Calculated properties

DFT-r2SCAN predicts that monoclinic SnGeSi2O8 [Pm, monoclinic] has a unit cell volume of 110.7 Å³ and a number of formula units Z of 1.
GFN1-xTB (tight binding) predicts that rhombohedral GeSi4C5 [R3m, rhombohedral] has a unit-cell volume (hexagonal axes) of 344.4 Å³ and a number of atoms in the cell of 30.
r2SCAN+SOC predicts that cubic AuIn2 intermetallic [Fm-3m, cubic] has a cell volume V of 281.2 Å³ and a number of atoms in the cell of 12.
SevenNet-0 (machine-learned potential) predicts that CSn2SiO8 [P3m1] has a conventional cell volume of 249.1 Å³ and a number of atoms in the cell of 12.